| Crystal | Symmetry | System | Method | Remark | ΔHf [eV per atom] | measured |
|---|---|---|---|---|---|---|
| Mg2KRb3H8 | P-3m1, #164 | - | r2SCAN | - | -0.3 | - |
| BiIn2S | R-3m, #166 | - | HSE06 | doubtful: it relaxed to a cell whose proportions differ from the given one's by over 8% | -0.1 | - |
| FeZnNa2F6 | Amm2, #38 | 2 + 2 superlattice | r2SCAN | doubtful: it includes the strain energy of another functional's geometry | -2.7 | - |
| OsLiCsO4 | I-4, #82 | - | SCAN+rVV10 | doubtful: it includes the strain energy of another functional's geometry | -1.5 | - |
| AgAlO2 (silver aluminium oxide) | I-42d, #122 | - | rev-vdW-DF2 | - | -2.1 | - |
| CoWO6C | C2/m, #12 | - | r2SCAN+U+rVV10 | - | -1.5 | - |
| Zn2Ni9La | P4/mbm, #127 | - | r2SCAN | - | -0.2 | - |
| Ni2Sr5 | C2/c, #15 | - | r2SCAN | - | 0.1 | - |
| GaNi7B2 | I4/mmm, #139 | - | r2SCAN | - | -0.2 | - |
| Cu2VTa3 | Amm2, #38 | - | PBEsol | - | 0.1 | - |
| Ga4In2As3Sb3 | P3m1, #156 | - | LDA | - | -0.2 | - |
| Ho2NaTe3 | P3m1, #156 | - | r2SCAN | - | -1.5 | - |
| BiMnO5As | P-1, #2 | - | r2SCAN+U | - | -1.7 | - |
| Al3GaY3 | Imm2, #44 | - | r2SCAN | - | -0.6 | - |
| D024 Ni3Ti | - | - | PBEsol | - | -0.5 | formation enthalpy = -33.5 kcal/mol (hexagonal, 298 K) |
| Li3InAl2Te6 | I-4 | - | PET-MAD-S 1.6 (machine-learned potential) | - | -0.8 | - |
| La2CaP | R-3m, #166 | - | PET-OMat-S (machine-learned potential) | - | -0.7 | - |
| Pu3Tl2LiO12 | R-3m, #166 | - | r2SCAN | - | -2.1 | - |
| TaAg3Te4 | P-43m, #215 | - | r2SCAN+rVV10 | - | -0.2 | - |
| RbN3 (rubidium azide) | P4/mmm, #123 | - | r2SCANh | - | -0.1 | RbN3 (I4/mcm): formation enthalpy = -0.42 kJ/mol, or -0.0011 eV/atom (298 K) |
| CdHgMg2S4 | I-42m, #121 | - | r2SCAN+rVV10 | - | -1.1 | - |
| Pb3Zn3SeTe5 | P2/m | - | PBEsol | - | -0.2 | - |
| InRhU | P-62m, #189 | - | PBEsol | - | -0.2 | - |
| TiScO | P4/nmm, #129 | - | r2SCAN+rVV10 | - | -2.2 | - |
| MgCs2Ge3Se8 | P212121, #19 | - | revTPSS | - | -0.8 | - |
| TiSnH6 | Fm-3m, #225 | - | SevenNet-0 (machine-learned potential) | - | 0.3 | - |
| GaCu2Mg | P4/mmm, #123 | - | HSE06 | - | -0.1 | - |
| BeTe (beryllium telluride) | P42/mnm, #136 | - | r2SCAN+rVV10 | - | -0.4 | - |
| PbBiO2Br | I4mm | - | r2SCAN | - | -1.3 | - |
| AlPt4Y2Si3 | P-4m2, #115 | - | r2SCAN | - | -1.2 | - |
| Al3La6S14 | P3, #143 | - | r2SCAN | - | -2.1 | - |
| Cu3GeTaNb2O11 | C2/c, #15 | - | r2SCAN | - | -2.1 | - |